Calculated properties

Crystal, Space group, System, Functional, Remark, Result
CuCoTi₂, P4/mmm, -, PBEsol+DMFT, -, maximum long-time d-shell magnetic moment in the paramagnetic phase 0.433 Bohr magnetons; largest instantaneous d-shell magnetic moment 1.658 Bohr magnetons; quasi-particle mass in units of the bare band mass 1.387
tetragonal MoO₂, -, -, PBEsol+DMFT, -, maximum long-time d-shell magnetic moment in the paramagnetic phase 1.634 Bohr magnetons; largest instantaneous d-shell magnetic moment 2.124 Bohr magnetons
ordered Sr₀.₅Ca₀.₅Ni₂F₆, C2/m, -1% isotropic strain within the (001) plane, PBEsol+DMFT, -, maximum long-time d-shell magnetic moment in the paramagnetic phase 1.934 Bohr magnetons; largest instantaneous d-shell magnetic moment 1.950 Bohr magnetons
NiRh₃, R-3m, -, PBEsol+DMFT, -, maximum long-time d-shell magnetic moment in the paramagnetic phase 0.268 Bohr magnetons; largest instantaneous d-shell magnetic moment 1.312 Bohr magnetons; quasi-particle mass in units of the bare band mass 1.502
Sn₅Co₄Fe, P4/mmm, lattice parameters set to FeCo₄Ga₅ values, PBEsol+DMFT, -, maximum long-time d-shell magnetic moment in the paramagnetic phase 0.224 Bohr magnetons; largest instantaneous d-shell magnetic moment 1.572 Bohr magnetons; quasi-particle mass in units of the bare band mass 1.356
Fe₄Sr₄O₁₁, Cmmm, "Cl on the O site (Cl_O) (site 2 of 3), 1/22 substitution", PBEsol+DMFT, not the ground state, maximum long-time d-shell magnetic moment in the paramagnetic phase 4.518 Bohr magnetons; largest instantaneous d-shell magnetic moment 4.568 Bohr magnetons
Ru₂SrGeAs, I4mm, +2% isotropic strain within the (001) plane, PBEsol+DMFT, -, maximum long-time d-shell magnetic moment in the paramagnetic phase 0.072 Bohr magnetons; largest instantaneous d-shell magnetic moment 1.441 Bohr magnetons; quasi-particle mass in units of the bare band mass 1.119
Ga₃CoTi₂, P6₃/mmc, "(10-10) surface, film thickness 4.3 Å", PBEsol+DMFT, -, maximum long-time d-shell magnetic moment in the paramagnetic phase 0.548 Bohr magnetons; largest instantaneous d-shell magnetic moment 1.709 Bohr magnetons; quasi-particle mass in units of the bare band mass 1.617
Al₄MoLa, Pmma, -, PBEsol+DMFT, -, maximum long-time d-shell magnetic moment in the paramagnetic phase 0.184 Bohr magnetons; largest instantaneous d-shell magnetic moment 1.718 Bohr magnetons; quasi-particle mass in units of the bare band mass 1.074
NbZr₃CN₃, P4/mmm, -, PBEsol+DMFT, -, maximum long-time d-shell magnetic moment in the paramagnetic phase 0.122 Bohr magnetons; largest instantaneous d-shell magnetic moment 1.631 Bohr magnetons; quasi-particle mass in units of the bare band mass 1.053
CoSrF₄, Cmcm, -, PBEsol+DMFT, -, maximum long-time d-shell magnetic moment in the paramagnetic phase 2.922 Bohr magnetons; largest instantaneous d-shell magnetic moment 2.935 Bohr magnetons
ZnCoZr₂, P4/mmm, -, PBEsol+DMFT, -, maximum long-time d-shell magnetic moment in the paramagnetic phase 0.520 Bohr magnetons; largest instantaneous d-shell magnetic moment 1.521 Bohr magnetons
VS, Pnma, -, PBEsol+DMFT, -, maximum long-time d-shell magnetic moment in the paramagnetic phase 0.389 Bohr magnetons; largest instantaneous d-shell magnetic moment 1.882 Bohr magnetons; quasi-particle mass in units of the bare band mass 1.479
VZr₂SSe₅, P3m1, -, PBEsol+DMFT, -, maximum long-time d-shell magnetic moment in the paramagnetic phase 1.277 Bohr magnetons; largest instantaneous d-shell magnetic moment 2.058 Bohr magnetons; quasi-particle mass in units of the bare band mass 2.240
Ni₅AsTe₂, I4/mmm, -, PBEsol+DMFT, -, maximum long-time d-shell magnetic moment in the paramagnetic phase 0.093 Bohr magnetons; largest instantaneous d-shell magnetic moment 0.992 Bohr magnetons; quasi-particle mass in units of the bare band mass 1.384
ReFeB2, Amm2, on the lattice of MnFeB2, PBEsol+DMFT, -, maximum long-time d-shell magnetic moment in the paramagnetic phase 0.666 Bohr magnetons; largest instantaneous d-shell magnetic moment 1.789 Bohr magnetons; quasi-particle mass in units of the bare band mass 1.699
Sn₂Ni₂CaO₇, I4/mmm, -, PBEsol+DMFT, not the ground state, maximum long-time d-shell magnetic moment in the paramagnetic phase 1.887 Bohr magnetons; largest instantaneous d-shell magnetic moment 1.916 Bohr magnetons
FeTi2Si2, P4/mbm, -, PBEsol+DMFT, -, maximum long-time d-shell magnetic moment in the paramagnetic phase 1.140 Bohr magnetons; largest instantaneous d-shell magnetic moment 1.979 Bohr magnetons; quasi-particle mass in units of the bare band mass 2.418
NiCo₃, I4/mmm, -, PBEsol+DMFT, -, maximum long-time d-shell magnetic moment in the paramagnetic phase 0.946 Bohr magnetons; largest instantaneous d-shell magnetic moment 1.661 Bohr magnetons; quasi-particle mass in units of the bare band mass 2.549
Rh₂Ta, Immm, lattice parameters set to TaPt₂ values, PBEsol+DMFT, -, maximum long-time d-shell magnetic moment in the paramagnetic phase 0.100 Bohr magnetons; largest instantaneous d-shell magnetic moment 1.264 Bohr magnetons; quasi-particle mass in units of the bare band mass 1.141
corundum-type V2O3, R-3c, +2% uniaxial strain along [11-20], PBEsol+DMFT, -, maximum long-time d-shell magnetic moment in the paramagnetic phase 1.653 Bohr magnetons; largest instantaneous d-shell magnetic moment 2.068 Bohr magnetons; quasi-particle mass in units of the bare band mass 4.965
PtRuZrSc, F-43m, +1% isotropic strain within the (001) plane, PBEsol+DMFT, -, maximum long-time d-shell magnetic moment in the paramagnetic phase 0.101 Bohr magnetons; largest instantaneous d-shell magnetic moment 1.469 Bohr magnetons; quasi-particle mass in units of the bare band mass 1.061
Ru₂LaGeP, I4mm, -1% isotropic strain within the (001) plane, PBEsol+DMFT, -, maximum long-time d-shell magnetic moment in the paramagnetic phase 0.072 Bohr magnetons; largest instantaneous d-shell magnetic moment 1.452 Bohr magnetons; quasi-particle mass in units of the bare band mass 1.074
WMoS2Te2, P2/m, "sheet, 2 layers", PBEsol+DMFT, -, maximum long-time d-shell magnetic moment in the paramagnetic phase 0.075 Bohr magnetons; largest instantaneous d-shell magnetic moment 1.751 Bohr magnetons